Calculated properties

amorphous Ge₄₂Sb₂₄Se₂₃Te₁₁
functional: r²SCAN+rVV10
remark: a learned potential made the glass; its conductivities tend to be high
Cahill–Pohl κ_min at 300 K: 0.36 W m⁻¹ K⁻¹
high-temperature minimum thermal conductivity (Cahill model): 0.37 W m⁻¹ K⁻¹
longitudinal sound velocity: 2.93 km s⁻¹
transverse sound velocity vt: 1.66 km s⁻¹

cubic TiRu(110)/orthorhombic GeF₂(011) interface
functional: r²SCAN+rVV10
shortest film–substrate distance: 2.01 angstrom
interface dipole (ID): -0.0255 eV

B2 IrAl, +1.5% biaxial strain in the (111) plane
functional: LDA
volume per atom: 13.4 Å³ per atom

Tl₃ErBr₆ [C2, no. 5]
functional: r²SCAN+rVV10
effective mass of holes in the b direction: 0.74 m0
hole mass 4° off the bc-plane normal: 1.2 m0
hole effective mass at 4 degrees from the crystallographic c direction: 3.3 m0